monoclinic Sc2Ti3Si4 in P21/c, #14
functional: r2SCAN
bulk modulus: 129 GPa